Within PET-OMat-S (machine-learned potential), InLiNa2I4 (I4/mmm, #139) is found to have a minimum optical phonon frequency ω_min at the Γ point (imaginary modes negative) of -118.9 cm⁻¹.
Within GGA-PBEsol, ordered BaMg0.5Cd1.5Ge2 (C222, #21) (+0.5% biaxial strain in the (001) plane) is found to have a minimum optical phonon frequency ω_min at the Γ point (imaginary modes negative) of 31.16 cm⁻¹.
Within GGA-PBEsol, ZnBeMgSe3 (P3m1, #156) (+2.4% shear strain between [1-100] and [0001]) is found to have a minimum optical phonon frequency ω_min at the Γ point (imaginary modes negative) of 43.01 cm⁻¹, an average high-frequency dielectric constant of 6.040 and a polarization-averaged long-wavelength refractive index of 2.458.
Within SevenNet-0 (machine-learned potential), BiTaLi2O6 (R3, #146) is found to have a minimum optical phonon frequency ω_min at the Γ point (imaginary modes negative) of 129.8 cm⁻¹.
Cs2BaH4 (I4/mmm) was studied in PET-MAD-S 1.6+D3(BJ) (machine-learned potential), where its minimum optical phonon frequency ω_min at the Γ point (imaginary modes negative) equals -176.4 cm⁻¹.
CoPdO2 delafossite (+0.8% biaxial strain in the (10-10) plane) was studied in r²SCAN, where its minimum optical phonon frequency ω_min at the Γ point (imaginary modes negative) equals 160.2 cm⁻¹.
Within GGA-PBEsol, Co2Ca2BSi (Immm, #71) is found to have a minimum optical phonon frequency ω_min at the Γ point (imaginary modes negative) of 89.95 cm⁻¹.
Al2In4AsSb5 (P3m1, #156) (-2% biaxial strain in the (0001) plane) was studied in r²SCAN, where its minimum optical phonon frequency ω_min at the Γ point (imaginary modes negative) equals 25.07 cm⁻¹.
cubic CaSiO3 perovskite (Pm-3m, #221) (+3% biaxial strain in the (110) plane) was studied in B1WC, where its minimum optical phonon frequency ω_min at the Γ point (imaginary modes negative) equals 172.1 cm⁻¹.
post-perovskite PtCaO3 was studied in GGA-PBEsol, where its minimum optical phonon frequency ω_min at the Γ point (imaginary modes negative) equals 103.9 cm⁻¹, its κ_l,avg (300 K) equals 24.73 W/m·K and its Tr(κ_L)/3 at 300 K with zero isotopic mass variance equals 25.14 W/m·K.
Within GGA-PBEsol, AuTa4 (I4/m, #87) (+2% biaxial strain in the (110) plane) is found to have a minimum optical phonon frequency ω_min at the Γ point (imaginary modes negative) of 96.93 cm⁻¹.
Zn2Be (I4/mmm, #139) was studied in PET-OMat-S (machine-learned potential), where its minimum optical phonon frequency ω_min at the Γ point (imaginary modes negative) equals 93.25 cm⁻¹.